DFT results

According to r²SCAN, HfNbRh6 [P-6m2] has a Re ε_r at 633 nm wavelength of 13 and an imaginary part of the relative permittivity at 633 nm of 33.
According to r²SCAN, Mg5Au [Cmmm, no. 65] has a Re ε_r at 633 nm wavelength of -27 and an imaginary part of the relative permittivity at 633 nm of 21.
At the r²SCAN level, Nb2FeSi3 [P63/mmc] shows a Re ε_r at 633 nm wavelength of 12 and an imaginary part of the relative permittivity at 633 nm of 29.
According to r²SCAN, Zr4GaSnN2 [P-6m2, no. 187] has a Re ε_r at 633 nm wavelength of 3.9 and an imaginary part of the relative permittivity at 633 nm of 20.
At the r2SCAN+rVV10 level, Ca2InBiAs [P21/m, no. 11] shows a Re ε_r at 633 nm wavelength of 2.2 and an imaginary part of the relative permittivity at 633 nm of 7.9.
According to r²SCAN, La2PdGa12 [P4/nbm, no. 125] has a Re ε_r at 633 nm wavelength of 2.0 and an imaginary part of the relative permittivity at 633 nm of 26.
At the r²SCAN level, YSc2Rh [Immm, no. 71] shows a Re ε_r at 633 nm wavelength of -2.4 and an imaginary part of the relative permittivity at 633 nm of 16.
According to r²SCAN, Zr6CuZn [Pm-3, no. 200] has a Re ε_r at 633 nm wavelength of -11 and an imaginary part of the relative permittivity at 633 nm of 24.
At the r²SCAN level, LaPdAg [Pnma, no. 62] shows a Re ε_r at 633 nm wavelength of -0.28 and an imaginary part of the relative permittivity at 633 nm of 13.
At the r²SCAN level, pentlandite-type Co8RhS8 shows a Re ε_r at 633 nm wavelength of 5.0 and an imaginary part of the relative permittivity at 633 nm of 25.
According to r²SCAN, Zr2Ti3Ir [R-3m, no. 166] has a Re ε_r at 633 nm wavelength of 1.9 and an imaginary part of the relative permittivity at 633 nm of 28.
According to r²SCAN, YAg3Pd4O12 [Im-3, no. 204] has a Re ε_r at 633 nm wavelength of 7.2 and an imaginary part of the relative permittivity at 633 nm of 12.
At the r²SCAN level, BaMg5Ga3 [Cmcm, no. 63] shows a Re ε_r at 633 nm wavelength of -6.9 and an imaginary part of the relative permittivity at 633 nm of 23.
According to r²SCAN, Zr4VNi4P4 [I4/m] has a Re ε_r at 633 nm wavelength of 2.0 and an imaginary part of the relative permittivity at 633 nm of 15.
According to r²SCAN, MgCo2Ge [Fm-3m, no. 225] has a Re ε_r at 633 nm wavelength of 0.61 and an imaginary part of the relative permittivity at 633 nm of 22.
According to r²SCAN, USbS [P4/nmm] has a Re ε_r at 633 nm wavelength of 1.2 and an imaginary part of the relative permittivity at 633 nm of 6.2.
According to r²SCAN, Y4MgAuZn2 [R-3m, no. 166] has a Re ε_r at 633 nm wavelength of 2.1 and an imaginary part of the relative permittivity at 633 nm of 17.
According to r²SCAN, BaAg5In7 [Imm2, no. 44] has a Re ε_r at 633 nm wavelength of -20 and an imaginary part of the relative permittivity at 633 nm of 24.
At the r²SCAN level, Cr4InGeC2 [P-6m2, no. 187] shows a Re ε_r at 633 nm wavelength of 8.0 and an imaginary part of the relative permittivity at 633 nm of 22.
At the r²SCAN level, Mg2Zn [P6222, no. 180] shows a Re ε_r at 633 nm wavelength of -30 and an imaginary part of the relative permittivity at 633 nm of 16.
According to r²SCAN, Ca4SiSb [P4/mmm, no. 123] has a Re ε_r at 633 nm wavelength of 8.5 and an imaginary part of the relative permittivity at 633 nm of 3.8.
According to r²SCAN, Sc4Ga2S [C2/m, no. 12] has a Re ε_r at 633 nm wavelength of 1.5 and an imaginary part of the relative permittivity at 633 nm of 16.
According to r²SCAN, Ti3Ni2Pd2P4 [Pm, no. 6] has a Re ε_r at 633 nm wavelength of 3.6 and an imaginary part of the relative permittivity at 633 nm of 22.
At the r²SCAN level, Cr2PdC [R3m, no. 160] shows a Re ε_r at 633 nm wavelength of -2.0 and an imaginary part of the relative permittivity at 633 nm of 21.
According to r²SCAN, Pa2OsSi2 [Immm, no. 71] has a Re ε_r at 633 nm wavelength of -4.0 and an imaginary part of the relative permittivity at 633 nm of 23.
At the r²SCAN level, NbMo8 [I4/mmm, no. 139] shows a Re ε_r at 633 nm wavelength of -1.3 and an imaginary part of the relative permittivity at 633 nm of 30.
At the r²SCAN level, CuGaAl4 [C2/m] shows a Re ε_r at 633 nm wavelength of -36 and an imaginary part of the relative permittivity at 633 nm of 31.
According to r²SCAN, V3Ni [Pm-3n, no. 223] has a Re ε_r at 633 nm wavelength of -14 and an imaginary part of the relative permittivity at 633 nm of 41.
At the r²SCAN level, NiAuZn2 [P4/mmm, no. 123] shows a Re ε_r at 633 nm wavelength of -7.8 and an imaginary part of the relative permittivity at 633 nm of 8.0.
According to r²SCAN, TiPd [P4/mmm] has a Re ε_r at 633 nm wavelength of -5.4 and an imaginary part of the relative permittivity at 633 nm of 15.
At the r²SCAN level, GaSn2 [R-3m, no. 166] shows a Re ε_r at 633 nm wavelength of -47 and an imaginary part of the relative permittivity at 633 nm of 47.
At the r²SCAN level, Y4Mg3Cd [P4/mmm] shows a Re ε_r at 633 nm wavelength of -1.3 and an imaginary part of the relative permittivity at 633 nm of 17.